Calculated properties

vdW-DF-cx gives Ti3Mn5In (Imm2) a D(E) averaged from about 0.4 eV below to about 0.4 eV above E_F of 0.935 states/eV per atom. GGA-PBEsol gives TaNbAu6Zn4 (P4/mmm, #123) (1/1 SL) a D(E) averaged from about 0.4 eV below to about 0.4 eV above E_F of 0.410 states/eV per atom.